Ga₂Fr₂As₂O₇ (space group Imm2); DFT (r2SCAN); field gradient Vzz (Ga) -2.57 ×10²¹ V/m²; field gradient's asymmetry (Ga) 0.05; quadrupole coupling size (Ga) 10.6 MHz; highest NQR line (Ga) 5.32 MHz; field gradient Vzz (As) -24.1 ×10²¹ V/m²; field gradient's asymmetry (As) 0.04
CoTaTi (space group Fmmm); DFT (r2SCAN); field gradient Vzz (Ti) 3.08 ×10²¹ V/m²; field gradient's asymmetry (Ti) 0.83; quadrupole coupling size (Ti) 18.4 MHz; highest NQR line (Ti) 3.65 MHz; field gradient Vzz (Ta) 19.9 ×10²¹ V/m²; field gradient's asymmetry (Ta) 0.26
Bi2Se2S (space group Immm); r2SCAN+rVV10; field gradient Vzz (Bi) 11.2 ×10²¹ V/m²; field gradient's asymmetry (Bi) 0.04; quadrupole coupling size (Bi) 115 MHz; highest NQR line (Bi) 19.1 MHz; field gradient Vzz (Se) 13.4 ×10²¹ V/m²; field gradient's asymmetry (Se) 0.14
RhInLi₂O₄ (space group P2/m); DFT (r2SCAN); field gradient Vzz (In) 3.97 ×10²¹ V/m²; field gradient's asymmetry (In) 0.09; quadrupole coupling size (In) 74.0 MHz; highest NQR line (In) 12.3 MHz; field gradient Vzz (Rh) -2.64 ×10²¹ V/m²; field gradient's asymmetry (Rh) 0.05
MoO₂Te (space group P1̄); r2SCAN+U; field gradient Vzz (Mo) 5.71 ×10²¹ V/m²; field gradient's asymmetry (Mo) 0.17; quadrupole coupling size (Mo) 3.04 MHz; highest NQR line (Mo) 0.905 MHz; field gradient Vzz (O) 3.46 ×10²¹ V/m²; field gradient's asymmetry (O) 0.19
KAg₂Se₂O₆ (space group P1̄); DFT (r2SCAN); field gradient Vzz (Se) -34.7 ×10²¹ V/m²; field gradient's asymmetry (Se) 0.13
BiAgRb₂Cl₆ (space group I4/m); r2SCAN+rVV10; field gradient Vzz (Rb) -2.98 ×10²¹ V/m²; field gradient's asymmetry (Rb) 0.00; quadrupole coupling size (Rb) 9.61 MHz; highest NQR line (Rb) 4.80 MHz; field gradient Vzz (Ag) 3.17 ×10²¹ V/m²; field gradient's asymmetry (Ag) 0.00
RhTi2Se4 (space group C2/m); DFT (r2SCAN); field gradient Vzz (Rh) 4.36 ×10²¹ V/m²; field gradient's asymmetry (Rh) 0.82; field gradient Vzz (Ti) -1.43 ×10²¹ V/m²; field gradient's asymmetry (Ti) 0.46; quadrupole coupling size (Ti) 8.56 MHz; highest NQR line (Ti) 1.80 MHz
CoUH₆ (space group R3̄m); DFT (r2SCAN); field gradient Vzz (Co) -1.59 ×10²¹ V/m²; field gradient's asymmetry (Co) 0.03; quadrupole coupling size (Co) 16.1 MHz; highest NQR line (Co) 3.46 MHz; field gradient Vzz (H) 0.94 ×10²¹ V/m²; field gradient's asymmetry (H) 0.49
CaLa6Te8 (space group Fm-3m); r2SCAN+rVV10; field gradient Vzz (Ca) 0.00 ×10²¹ V/m²; field gradient Vzz (La) 0.66 ×10²¹ V/m²; field gradient's asymmetry (La) 0.21; quadrupole coupling size (La) 3.28 MHz; highest NQR line (La) 0.699 MHz
Ga₃ZnIr₄Y₂ (space group P4̄m2); DFT (r2SCAN); field gradient Vzz (Y) 0.83 ×10²¹ V/m²; field gradient's asymmetry (Y) 0.60; field gradient Vzz (Zn) -0.12 ×10²¹ V/m²; field gradient's asymmetry (Zn) 0.00; quadrupole coupling size (Zn) 0.348 MHz; highest NQR line (Zn) 0.105 MHz
Sc₄CSb₂N (space group P3̄m1); DFT (r2SCAN); field gradient Vzz (N) -0.17 ×10²¹ V/m²; field gradient's asymmetry (N) 0.00; quadrupole coupling size (N) 0.082 MHz; highest NQR line (N) 0.062 MHz